Computed values

* Heusler MnCo2Ga (Fm-3m): GGA-PBE unit cell volume 186.7 Å³, number of atoms in the cell 16, volume per atom 11.67 Å³
* Si3Ge5 (P-43m): PET-OMat-S (machine-learned potential) unit cell volume 179.1 Å³, number of atoms in the cell 8
* tetragonal BaInAlTe4 (P4/nbm): r2SCAN meta-GGA unit cell volume 535.4 Å³, number of atoms in the cell 14
* triclinic HfZrS2Se2 (P1): r2SCAN+rVV10 unit cell volume 576.2 Å³, number of formula units Z 4